Simulation summary

[HSE06 hybrid DFT] wurtzite-derived ZnTiN2: cell volume = 191.7 Å³, number of formula units Z = 4, volume per atom = 11.98 Å³
[r2SCAN meta-GGA] MgTi3Mo2Cu2 (P4/mmm): volume of the conventional unit cell (8 atoms) = 123.2 Å³, volume per atom = 15.40 Å³
[LAK] In3Al2BN6 (P3m1, No. 156): unit-cell volume = 151.0 Å³, number of formula units Z = 1
[HSE12s] TiFePt2 (I4/mmm, No. 139) (remark: doubtful): cell volume = 117.6 Å³, number of atoms in the cell = 8
[DFT (PBEsol)] Co5Sb4 (I4/m): cell volume V = 297.8 Å³, number of atoms in the cell = 18, volume per atom = 16.54 Å³
[HISS] Mg5S4Te (I-4m2, No. 119): unit cell volume = 488.7 Å³, number of formula units Z = 2
[DFT (PBE)] Si2GeO6 (C222, No. 21): unit cell volume = 266.8 Å³, number of formula units Z = 2, volume per atom = 14.82 Å³
[vdW-DF3-opt2] Ba2Hg (I4/mmm): unit cell volume (6 atoms) = 259.0 Å³
[vdW-DF3-opt2] Bi2Se3 (P63mc, No. 186): unit cell volume (Z = 2) = 290.9 Å³
[r2SCAN+rVV10] NaIn4I5 (I4/m, No. 87): unit cell volume (20 atoms) = 784.2 Å³
[HSE06 hybrid DFT] ScMo5 (P4/mmm, No. 123): volume of the conventional unit cell = 97.65 Å³, number of atoms in the cell = 6
[r2SCAN+D3(BJ)] Sb2STe2 (Cm, No. 8): conventional cell volume = 614.7 Å³, number of formula units Z = 4, volume per atom = 30.73 Å³